Computed values

## FeCu3Se2S2 (space group #35), 1 + 1 superlattice
GGA-PBEsol results
G_VRH: 20.29 GPa
polycrystalline Young's modulus (Hill): 52.03 GPa
highest Γ-point phonon frequency of the simulation cell: 346.7 cm⁻¹
isotropic Poisson ratio (VRH): 0.282
isotropic aggregate V_P: 3.622 km s⁻¹
transverse wave speed c_T in a polycrystalline solid: 1.994 km s⁻¹

## OsCoBa2O6 (space group #139), on the lattice of Sr2CoOsO6
MACE-MPA-0 (machine-learned potential) results
G_VRH: 56.77 GPa
polycrystalline Young's modulus (Hill): 151.9 GPa
isotropic Poisson ratio (VRH): 0.338
isotropic aggregate V_P: 5.370 km s⁻¹
transverse wave speed c_T in a polycrystalline solid: 2.654 km s⁻¹
elastic Debye temperature θ_D: 379.5 K

## B4PAsSb2 (space group Pmm2)
PET-MAD-S 1.6 (machine-learned potential) results
G_VRH: 105.9 GPa
polycrystalline Young's modulus (Hill): 248.7 GPa
isotropic Poisson ratio (VRH): 0.174
empirically estimated Vickers hardness: 15.99 GPa
isotropic aggregate V_P: 7.076 km s⁻¹
transverse wave speed c_T in a polycrystalline solid: 4.445 km s⁻¹

## Cu4PdHf (space group #216)
MACE-MPA-0 (machine-learned potential) results
G_VRH: 66.15 GPa
polycrystalline Young's modulus (Hill): 174.0 GPa
elastic tensor component C11: 241.5 GPa
elastic tensor component C12: 115.1 GPa
elastic tensor component C44: 68.19 GPa
isotropic Poisson ratio (VRH): 0.316

## Mo4W2TaTi (space group #166)
PET-MAD-S 1.6 (machine-learned potential) results
G_VRH: 87.80 GPa
polycrystalline Young's modulus (Hill): 228.5 GPa
elastic tensor component C11: 306.3 GPa
elastic tensor component C12: 131.6 GPa
elastic tensor component C13: 138.2 GPa
elastic tensor component C33: 295.7 GPa

## Fe2Mg (space group #194)
EAM (force field) results
G_VRH: 56.25 GPa
polycrystalline Young's modulus (Hill): 146.8 GPa
elastic tensor component C11: 202.7 GPa
elastic tensor component C12: 88.76 GPa
elastic tensor component C13: 86.26 GPa
elastic tensor component C33: 202.2 GPa